Simulation summary

crystal & space group & theory & remark & result \\
\hline
monoclinic Pb$_{3}$Ca$_{2}$O$_{8}$ & C2/m, #12 & vdW-DF3-opt2 & - & unit-cell volume (26 atoms) 400.2 Å³ \\
Nb2CoB2 & Cmmm & r2SCAN & - & unit-cell volume 114.1 Å³; number of atoms in the cell 10; volume per atom 11.41 Å³ \\
orthorhombic ZrSc$_{3}$Si$_{8}$ & Pmm2, #25 & r2SCAN & - & unit-cell volume (12 atoms) 201.6 Å³ \\
MnPo2 & R-3m & r²SCAN+rVV10 & - & unit-cell volume (hexagonal axes) 264.2 Å³; number of atoms in the cell 9 \\
A15 Mo3Ga & Pm-3n & r²SCAN-L & - & unit-cell volume 121.8 Å³; number of atoms in the cell 8 \\
Cs2Ge2Cl3Br3 & P-4m2 & PET-OMAD-S (machine-learned potential) & - & unit-cell volume 305.7 Å³; number of formula units Z 1; volume per atom 30.57 Å³ \\
monoclinic BiZrPt$_{16}$ & C2/m, #12 & SOGGA11 & - & unit-cell volume 570.6 Å³; number of atoms in the cell 36 \\
monoclinic CoCu$_{2}$B$_{2}$O$_{6}$ & P2$_{1}$/c, #14 & r²SCANh & - & unit-cell volume 433.4 Å³; number of formula units Z 4 \\
rhombohedral Bi$_{3}$Cd$_{4}$Li & R$\bar{3}$m, #166 & r2SCAN & - & unit-cell volume (hexagonal axes) 700.1 Å³; number of atoms in the cell 24 \\
HfZr2NbO8 & P-4m2 & PBEsol & - & unit-cell volume 129.5 Å³; number of formula units Z 1 \\
orthorhombic VNb$_{2}$S$_{4}$ & Pbcm, #57 & r²SCAN+rVV10 & - & unit-cell volume 476.8 Å³; number of atoms in the cell 28; volume per atom 17.03 Å³ \\
tetragonal Zn$_{5}$Cu$_{4}$Ni & P4/mmm, #123 & r2SCAN & - & unit-cell volume 122.7 Å³; number of formula units Z 1 \\
hexagonal GaPtTa & P6$_{3}$/mmc, #194 & optB88-vdW & - & unit-cell volume (Z = 2) 96.26 Å³ \\
Cd2MnS3 & P63mc & r²SCAN+rVV10 & not the ground state & unit-cell volume 287.7 Å³; number of atoms in the cell 12 \\
orthorhombic ZrBa$_{2}$O$_{3}$ & Immm, #71 & r2SCAN & - & unit-cell volume 230.2 Å³; number of atoms in the cell 12 \\
tetragonal Zn$_{2}$GeSe$_{4}$ & I$\bar{4}$2m, #121 & r2SCAN & - & unit-cell volume 343.4 Å³; number of formula units Z 2 \\